Q: What does DFT (r2SCAN) give for a random mixed crystal of Fe0.25Y0.75Pd3 (space group Pm-3m)?
A: The V/N is 16.5 Å³ per atom.

Task: estimate the DFT (r2SCAN) result for Be2Zn2TeSe3 (space group C2).
Answer: heat of formation -0.77 eV per atom